DFT results

Ba3La4O9 (R-3m) by DFT (r2SCAN) → net moment 0.00 μB/formula unit